Calculated properties

Q: What does r²SCAN give for triclinic ordered CuAlSTe0.5Se0.5 (space group P1) (remark: without LO-TO splitting)?
A: The ω_max(Γ) is 420 1/cm.

Q: What does r²SCAN give for the H–H complex (H_i–H_i) in orthorhombic disilicon dinitride oxide (space group Cmc21)?
A: The binding energy of the complex for (H_i–H_i)²⁺ formed from H_i⁺ + H_i⁺ (isolated defects minus complex) is -0.84 eV and the binding energy of the complex for (H_i–H_i)⁰ formed from H_i⁻ + H_i⁺ (isolated defects minus complex) is 3.34 eV.

Task: estimate the r2SCAN+rVV10 result for AlOCl on Mo0.5W0.5S2.
Answer: adhesion energy 13.4 meV Å⁻², separation between the two sheets 3.39 Å and interfacial dipole step ΔV -0.0949 eV

Task: estimate the r2SCAN and r2SCAN+rVV10 result for indium phosphide (remark: signs depend on the cell's orientation).
Answer: electronic contribution to the Pockels coefficient r41 -3.18 pm/V